Compound; Space group; System; Method; Remark; Refractive index at 193 nm
tetragonal MgZnSiAl2; I4mm, #107; ε_[110] = +1%, uniaxial; r²SCAN; doubtful; 0.362